Simulation summary

- Cu2FeGaS4 (I-4): r2SCAN+rVV10 formation energy per atom -0.60 eV/atom